Computed values

MnGe (space group P63/mmc) | r2SCAN | mean interband ε2 from 800 to 2500 nm: 22
KLa2OsO6 (space group P21/c) | r2SCAN | quadrupole coupling size (La): 85.3 MHz | highest NQR line (La): 17.1 MHz
NiCoP2S6 (space group C2) | r2SCAN | mean spins with what they induce (Ni): 1.9 μB | mean spins with what they induce (Co): 2.9 μB
ordered AlP0.75As0.25 (space group P-4m2) | revTPSS | volume: 21.2 Å³/atom